rock-salt manganous oxide by r2SCAN+U → conventional cell volume (Z = 4) 87.68 Å³
Y$_4$P$_2$S$_3$ (P-6m2) by r²SCAN → conventional cell volume 223.7 Å³, number of atoms in the cell 9
RuCoNi$_2$Si$_8$ (P4/mmm) by PBEsol → conventional cell volume 159.4 Å³, number of formula units Z 1
CuAu-type InGaAs$_2$ by PBEsol → conventional cell volume 101.9 Å³, number of atoms in the cell 4
Al$_3$B$_3$N$_5$As (Amm2) by PBE → conventional cell volume 284.9 Å³, number of formula units Z 2
Tb2Ni2In (P4/mbm) by r²SCAN → conventional cell volume 198.0 Å³, number of formula units Z 2, volume per atom 19.80 Å³
PtNiGeSi (P2$_1$/m) by PBE → conventional cell volume (Z = 2) 117.1 Å³
CaZnO$_2$ (R-3m) by r²SCAN → conventional cell volume (hexagonal axes, 12 atoms) 138.5 Å³, volume per atom 11.54 Å³
Rb$_2$AgVSe$_4$ (Fddd) by r2SCAN+rVV10 → conventional cell volume 1935 Å³, number of atoms in the cell 64
LiRh$_6$Si$_4$ (P-6m2) by BLYP → conventional cell volume 164.3 Å³, number of atoms in the cell 11
Pd4Co2Si3 (Amm2) by SevenNet-0 (machine-learned potential) → conventional cell volume (18 atoms) 238.6 Å³
Zn$_2$MnSbO$_6$ (P1) by r2SCAN+U → conventional cell volume (10 atoms) 107.2 Å³, volume per atom 10.72 Å³